First-principles data

Formula; Theory; Unit cell volume [Å³]; Number of atoms in the cell
ferroelectric NaNO₂; hybrid DFT (HSE06); 108.1; 8